Computed values

Crystal & Symmetry & System & Method & Result & observed \\
\hline
NbHfMgC & P2/m, #10 & - & PBEsol+DMFT & electronic specific-heat coefficient γ 6.940 mJ/(mol K²) & - \\
Gd$_2$TeS$_2$ & P$\bar{3}$m1, #164 & - & r2SCAN+rVV10 & heat capacity at 50 K and constant volume 47.0 J/(mol K); heat capacity at 100 K and constant volume 83.0 J/(mol K); heat capacity at 200 K and constant volume 110.0 J/(mol K); heat capacity at 298 K and constant volume 117.5 J/(mol K); heat capacity at 600 K and constant volume 123.0 J/(mol K); heat capacity at 1000 K and constant volume 124.0 J/(mol K) & - \\
double perovskite MoZnBa$_2$O$_6$ & - & - & PBEsol & frequency of the lowest Γ-point optical mode (negative values denote imaginary frequencies) 105.5 1/cm; mean linear expansion coefficient α at 300 K 11.26 ppm/°C; Grüneisen parameter at 300 K 1.845; C$_p$ at 300 K 209.3 J/(mol K); third-law entropy at 298.15 K 243.9 J/(mol K) & - \\
Ga$_3$Ag$_2$La$_2$ & C2/m, #12 & - & r2SCAN & energy above hull (E$_{hull}$) 132 meV per atom; cohesive energy E$_c$ 3.64 eV atom⁻¹; N(E$_F$) 0.57 per eV per atom; bare electronic specific heat coefficient γ 9.45 mJ/(mol K²); volumetric mass density 7.46 g/cm3 & - \\
SnY$_2$Te & P4/mmm, #123 & - & r2SCAN+rVV10 & energy above hull (E$_{hull}$) 19 meV per atom; cohesive energy E$_c$ 4.94 eV atom⁻¹; N(E$_F$) 0.24 per eV per atom; bare electronic specific heat coefficient γ 2.28 mJ/(mol K²); volumetric mass density 5.98 g/cm3; formation energy per atom including spin-orbit coupling -1.279 eV atom⁻¹ & - \\
Al$_4$PdIr$_3$La$_2$ & P$\bar{4}$m2, #115 & - & r2SCAN & energy above hull (E$_{hull}$) 9 meV per atom; cohesive energy E$_c$ 5.71 eV atom⁻¹; N(E$_F$) 0.61 per eV per atom; bare electronic specific heat coefficient γ 14.3 mJ/(mol K²); volumetric mass density 9.34 g/cm3; formation energy per atom including spin-orbit coupling -0.930 eV atom⁻¹ & - \\
Al$_7$Pt$_{16}$Zr$_6$ & Fm$\bar{3}$m, #225 & - & r2SCAN & energy above hull (E$_{hull}$) 20 meV per atom; cohesive energy E$_c$ 6.35 eV atom⁻¹; N(E$_F$) 0.45 per eV per atom; bare electronic specific heat coefficient γ 31.0 mJ/(mol K²); volumetric mass density 13.59 g/cm3; formation energy per atom including spin-orbit coupling -1.147 eV atom⁻¹ & - \\
LiCaAlF6 & P-31c & - & r2SCAN & heat capacity at 50 K and constant volume 23.4 J/(mol K); heat capacity at 100 K and constant volume 71.1 J/(mol K); heat capacity at 200 K and constant volume 144.0 J/(mol K); heat capacity at 298 K and constant volume 178.2 J/(mol K); heat capacity at 600 K and constant volume 210.6 J/(mol K); heat capacity at 1000 K and constant volume 219.6 J/(mol K) & LiCaAlF6 (P-31c): heat capacity 176 J/(mol K) (single crystal, Cr-doped) \\
Pt7Ni5 & Pmm2 & - & PBEsol+DMFT & electronic specific-heat coefficient γ 93.11 mJ/(mol K²) & - \\
VMo3S7Te & P3m1 & on the lattice of TaMo3S7Te & PBEsol+DMFT & electronic specific-heat coefficient γ 13.08 mJ/(mol K²) & - \\
Ag$_3$IrBa$_6$ & P2$_1$/c, #14 & - & r2SCAN & energy above hull (E$_{hull}$) 38 meV per atom; cohesive energy E$_c$ 3.01 eV atom⁻¹; N(E$_F$) 0.61 per eV per atom; bare electronic specific heat coefficient γ 14.3 mJ/(mol K²); volumetric mass density 5.31 g/cm3; formation energy per atom including spin-orbit coupling -0.200 eV atom⁻¹ & - \\
Ag$_7$Te$_5$ & C2/m, #12 & - & r2SCAN+rVV10 & energy above hull (E$_{hull}$) 85 meV per atom; cohesive energy E$_c$ 2.88 eV atom⁻¹; N(E$_F$) 0.43 per eV per atom; bare electronic specific heat coefficient γ 12.0 mJ/(mol K²); volumetric mass density 7.81 g/cm3; formation energy per atom including spin-orbit coupling 0.018 eV atom⁻¹ & - \\